DFT results

rhombohedral BiGaO3 in R3c by r²SCAN => static relative permittivity 37.9